Calculated properties

r2SCAN+rVV10 gives FrCdSbTe3 (P21/m, monoclinic) a field gradient Vzz (Fr) of -8.84 ×10²¹ V/m², a field gradient's asymmetry (Fr) of 0.69, a field gradient Vzz (Cd) of -2.51 ×10²¹ V/m², a field gradient's asymmetry (Cd) of 0.46, a field gradient Vzz (Sb) of -7.93 ×10²¹ V/m² and a field gradient's asymmetry (Sb) of 0.13.

HSE06+BSE gives BaHfAs2O8 (C2/m, monoclinic) a binding energy of the lowest direct exciton of 1.203 eV, an energy of the lowest bright exciton of 4.958 eV and a refractive index at 589 nm with excitons of 1.850.

r2SCAN+U gives Sc2VO5 (P1, triclinic) a rms displacement along one axis at 298 K (Sc) of 0.071 Å, a rms displacement along one axis at 298 K (V) of 0.062 Å and a rms displacement along one axis at 298 K (O) of 0.078 Å.

r2SCAN+rVV10 gives a trigonal ZrTe2(0001)/tetragonal BaCu2O2(100) junction a shortest distance across of 2.52 Å and an interface dipole of 1.36 eV.

r2SCAN+U predicts that Tl3Cd2NiF9 (P-3m1, trigonal) has a mean Bader charge (Tl) of 0.89 e, a mean Bader charge (Cd) of 1.50 e, a mean Bader charge (Ni) of 1.50 e and a mean Bader charge (F) of -0.79 e.

r2SCAN with spin–orbit coupling gives holes in Dy2O2Te (I4/mmm) a Seebeck coefficient at 600 K (doping 1e+18 per cm³) of 697 μV/K, a Seebeck coefficient at 600 K (doping 1e+19 per cm³) of 499 μV/K, a Seebeck coefficient at 600 K (doping 1e+20 per cm³) of 301 μV/K and a Seebeck coefficient at 600 K (doping 1e+21 per cm³) of 118 μV/K.

r²SCAN predicts that Zr2N (P42/mnm, tetragonal) has a plasma energy (a) of 3.2 eV and a plasma energy (c) of 5.2 eV.

GGA-PBEsol predicts that Ge3C (R-3m, rhombohedral) has a volume of 17 Å³ per atom.

HSE gives the Mg_Ga–S_As center in cubic GaAs (remark: shallow levels aren't counted) an only stable charge of 0 e.

r2SCAN+U predicts that Mn7(PO4)6 (P-1) has a nearest neighbours (P–O) of 1.50 Å and a nearest neighbours (Mn–O) of 1.83 Å.

GGA-PBEsol gives Ca2AuN (R3m, rhombohedral) a lowest optical phonon at the zone centre (negative if imaginary) of 79.05 cm⁻¹.

r²SCAN predicts that YScCu3 (Cmcm) has an electrons per atom (filled shells, Y 4d) of 2.2, a band centre from the Fermi level (filled shells, Y 4d) of -2.41 eV, an electrons per atom (filled shells, Sc 3d) of 1.8, a band centre from the Fermi level (filled shells, Sc 3d) of -1.69 eV, an electrons per atom (filled shells, Cu 3d) of 9.7 and a band centre from the Fermi level (filled shells, Cu 3d) of -3.35 eV.

HSE06 with spin–orbit coupling gives electrons in ordered Hf0.5Zr0.5O2 (P-4m2, tetragonal) a highest power factor over relaxation time (300 K) of 12 ×10¹⁰ W/(m K² s), a highest power factor over relaxation time (600 K) of 33 ×10¹⁰ W/(m K² s) and a highest power factor over relaxation time (900 K) of 50 ×10¹⁰ W/(m K² s).

r²SCAN gives Fe4CoPtSi2 (P-4m2, tetragonal) an electrons per atom (filled shells, Si 3p) of 3.2 and a band centre from the Fermi level (filled shells, Si 3p) of -5.02 eV.

AFQMC on the volume (with the RPA's size correction) gives chalcopyrite LiInSe2 (I-42d) a bulk modulus by AFQMC of 36.9 GPa, a volume by AFQMC of 25.63 Å³ per atom and a correction by AFQMC to the volume of -2.7 %.

r²SCAN predicts that Li4SrN2 (I41/amd, tetragonal) has a bulk over shear modulus of 1.87, a longitudinal sound speed of 6.30 km/s, a transverse sound speed of 3.52 km/s, a mean sound speed of 3.92 km/s, a Debye temperature of 486 K and a minimum lattice thermal conductivity of 1.3 W/(m K).

r2SCAN+rVV10 with HSE06 band edges predicts that trigonal SrZn2As2(0001) grown on rhombohedral KPrS2(0001) (remark: 4f levels left out) has a valence offset (film less substrate) of 0.0515 eV and a conduction offset (film less substrate) of -1.94 eV.

r2SCAN+rVV10 gives C20H24N2O6 (P-1) a field gradient Vzz (N) of -9.87 ×10²¹ V/m², a field gradient's asymmetry (N) of 0.17, a quadrupole coupling size (N) of 4.88 MHz and a highest NQR line (N) of 3.87 MHz.

r2SCAN+rVV10 predicts that I4/mmm KAgO(110) on Cmcm La3TaO7(110) has a work of separation of 0.86 J/m², a shortest distance across of 2.42 Å and an interface dipole of -0.72 eV.

r2SCAN+rVV10 gives a-Se-As-Ge (40 at.% As and 18 at.% Ge, balance Se) (remark: a learned potential made the glass) a harmonic heat capacity (100 K) of 0.219 J/(g K), a harmonic heat capacity (150 K) of 0.267 J/(g K), a harmonic heat capacity (200 K) of 0.290 J/(g K), a harmonic heat capacity (250 K) of 0.302 J/(g K), a harmonic heat capacity (300 K) of 0.309 J/(g K) and a harmonic heat capacity (400 K) of 0.317 J/(g K).

r²SCAN gives YTi2O5 (Pmmn, orthorhombic) a Curie Weiss temperature of 156 K.

MACE-MPA-0 (machine-learned potential) predicts that TiCd2 (P6/mmm) has a lowest optical phonon at the zone centre (negative if imaginary) of 38.69 cm⁻¹.

rev-vdW-DF2 predicts that FeCo5Ga2 (I4/mmm, tetragonal) has a density of states within about 0.2 eV of the Fermi level of 0.954 states/eV per atom, a spin polarisation near the Fermi level of -58.64 % and a largest spin moment on one atom of 2.668 μB.

r²SCAN predicts that PdTeS (C2/m, monoclinic) has a width of hyperbolic range of 0.68 eV and a mean interband ε2 from 800 to 2500 nm of 17.

r²SCAN gives Ga2IrO5 (C2/m, monoclinic) (remark: the magnetic order is undecided) a magnetic moment of 0.0 μB per atom.

r²SCAN gives Ca3Zn2Ga3 (Cmcm, orthorhombic) an elastic constant (C11) of 101 GPa, an elastic constant (C12) of 33.5 GPa, an elastic constant (C13) of 27.4 GPa, an elastic constant (C22) of 82.9 GPa, an elastic constant (C23) of 31.9 GPa and an elastic constant (C33) of 88.3 GPa.

r2SCAN+rVV10 predicts that B2 PbSe has an electrons per atom (filled shells, Pb 6s) of 1.9, a band centre from the Fermi level (filled shells, Pb 6s) of -7.60 eV, an electrons per atom (filled shells, Pb 6p) of 1.6, an electrons per atom (filled shells, Se 4p) of 4.6 and a band centre from the Fermi level (filled shells, Se 4p) of -1.93 eV.

r2SCAN+U gives CsFe(HPO4)F2 (C2221, orthorhombic) a mean Bader charge (Cs) of 0.93 e, a mean Bader charge (Fe) of 2.10 e, a mean Bader charge (H) of 0.67 e, a mean Bader charge (P) of 3.89 e, a mean Bader charge (O) of -1.51 e and a mean Bader charge (F) of -0.78 e.

r2SCAN+U predicts that a (110)-oriented Ge2MoO6 surface (C2/c, monoclinic) (top layer Ge, then 3 O) has a surface energy of 0.8 J/m².

Boltzmann equation in r2SCAN, with Ge's mass set to 118.7 predicts that Zn2Ge3O8 (C2/m, monoclinic) (temperature: 300, mass of: Ge, mass: 118.7) has a mean lattice thermal conductivity at 300 K by the Boltzmann equation in r2SCAN, with one element's mass changed of 14.00 W/(m K), a lattice thermal conductivity in its best direction at 300 K by the Boltzmann equation in r2SCAN, with one element's mass changed of 16.90 W/(m K), a lattice thermal conductivity in its worst direction at 300 K by the Boltzmann equation in r2SCAN, with one element's mass changed of 10.66 W/(m K), a ratio of the best direction's lattice thermal conductivity to the worst's at 300 K by the Boltzmann equation in r2SCAN, with one element's mass changed of 1.59, a mean lattice thermal conductivity with one isotope of each element at 300 K by the Boltzmann equation in r2SCAN, with one element's mass changed of 14.33 W/(m K) and a mean width of the phonons, as a share of their frequency, at 300 K by the Boltzmann equation in r2SCAN, with one element's mass changed of 1.65 %.

HSE predicts that Zr3As4 (I-43d, cubic) (-2.4% strain applied along the [001] axis) has a computed band gap of 0.0 eV.

r²SCAN gives Mg3Ag13 (P4mm, tetragonal) an elastic constant (C11) of 114 GPa, an elastic constant (C12) of 78.6 GPa, an elastic constant (C13) of 81.8 GPa, an elastic constant (C33) of 117 GPa, an elastic constant (C44) of 51.1 GPa and an elastic constant (C66) of 46.7 GPa.